Simulation summary

With HSE06, we obtain for RbNaYF₅ (C2/c, no. 15) a computed direct gap E_g^dir of 8.41 eV and a computed band gap with SOC of 8.40 eV.
With LDA, we obtain for wurtzite BeO (P63mc) (+2% uniaxial strain along [11-20], other dimensions held) a computed minimum vertical band gap of 7.406 eV. As measured, unstrained BeO (P63mc) has a band gap of 10.5 eV.